Calculated properties

formula, space group, system, functional, remark, result
CrO₂₄P₆Sn₃, "R3, No. 146", -, r2SCAN meta-GGA, -, average Bader charge of Cr 2.35 e; average Bader charge of Sn 2.80 e; average Bader charge of P 3.91 e; average Bader charge of O -1.43 e
C₁₆H₁₂K₂O₆, "P2₁/c, No. 14", "V_H, site multiplicity 4, Wyckoff letter e, coordinates 0.19 0.71 0.24", r2SCAN+rVV10 with HSE06 band edges, -, "zero-phonon line for electron capture in charge state +1 2.63 eV; lattice relaxation energy for electron capture by the +1 charge state 1.29 eV; luminescence band maximum for radiative capture of an electron by the defect with charge +1 1.34 eV; spectral width of the emission at room temperature (e⁻ capture, initial q = +1) 0.76 eV"
film of Fm3̄m YB₁₂ (100) on P1̄ HfZrO₄ (001) [baddeleyite (001)], -, -, r2SCAN+rVV10, -, shortest distance across the interface 1.50 Å; interfacial dipole energy 1.08 eV
BaMgPd2Cd2, P-3m1, on the lattice of BaMgPd2Zn2, HSE06 hybrid DFT, -, computed E_gap 0.0 eV
PbSe₃, "P2₁/m, No. 11", -, r2SCAN+rVV10, -, B/G 1.75; speed of longitudinal sound waves 2.37 km/s; transverse speed of sound 1.35 km/s; average speed of sound 1.50 km/s; characteristic Debye temperature Θ 144 K; minimal lattice thermal conductivity (k_min) 0.30 W/m·K
As₃CsO₈, "C2/c, No. 15", holes, r2SCAN+SOC, -, maximum PF/τ at room temperature 6.3 ×10¹⁰ W/(m K² s); maximum PF/τ at 600 K 8.5 ×10¹⁰ W/(m K² s); maximum PF/τ at 900 K 8.4 ×10¹⁰ W/(m K² s)
AgNb₃O₈, "Ibam, No. 72", electron self-trapping, r2SCAN meta-GGA, no self-trapped carrier was found, self-trapping energy EST 0.00 eV
NaLi2Co(CO3)(PO4), P21, -, r2SCAN+U, -, computed direct band gap 3.74 eV
InP, -, +3.6% [001]/[110] shear strain, DFT (PBEsol), -, ΔE vs. the undeformed cell 4.456 meV atom⁻¹; stress in shear 1.558 GPa
AuPd₅Zr₆, "C2/m, No. 12", -, r2SCAN meta-GGA, -, ħω_p 4.19 eV; Fermi-surface rms average of vF 3.77 ×10⁵ m/s; ρ0λ product 11.5 ×10⁻¹⁶ Ω m²; lowest free-carrier plasma energy 2.82 eV; maximum plasma frequency 5.38 eV; ρλ along the most favorable axis 7.11 ×10⁻¹⁶ Ω m²
F₆GeKNa, "Pnma, No. 62", -, r2SCAN meta-GGA, -, electron effective mass along b 0.64 m0; effective electron mass in the a direction 0.66 m0; conduction-band effective mass along c 0.69 m0
film of W (110) on B-type pentoxide-type Nb₂O₅ (100), -, -, r2SCAN+rVV10 with HSE06 band edges, -, n-type Schottky barrier 0.91 eV
Al₆AuGe₄Y₂, "R3̄m, No. 166", -, r2SCAN meta-GGA, -, volume 20 Å³/atom
CuInMo₂O₈, "C2/c, No. 15", -, r2SCAN meta-GGA, -, r.m.s. amplitude of vibration of molybdenum parallel to the a axis at 298 K 0.073 Å; b-axis RMS displacement of Mo at 298 K 0.068 Å; rms vibrational amplitude of molybdenum in the c direction at 298 K 0.060 Å; r.m.s. amplitude of vibration of oxygen parallel to the a axis at 298 K 0.085 Å; b-axis RMS displacement of O at 298 K 0.088 Å; rms vibrational amplitude of oxygen in the c direction at 298 K 0.083 Å
Ag₂PtZn₅, "I4/mmm, No. 139", -, r2SCAN meta-GGA, -, N(EF) including spin-orbit coupling 0.26 per eV per atom
CLi₃O₇PZn, "P2₁, No. 4", -, HSE06 hybrid DFT, -, computed E_gap 6.5 eV